Simulation summary

## V7B10P2 in P-6m2
GGA-PBE results
net magnetic moment: 0.00 μB/formula unit

## W2Ta2O11 in C2/m
r²SCAN+U results
net magnetic moment: 0.00 μB/formula unit